Computed values

r²SCAN+U+rVV10 run on NiTa₂F₁₂ (P-1, No. 2) (remark: without LO-TO splitting) finished: top zone-centre optical mode = 738 cm⁻¹
PET-OMAD-S (machine-learned potential) run on CsTlSe (P4/nmm, No. 129) (remark: without LO-TO splitting) finished: top zone-centre optical mode = 110 cm⁻¹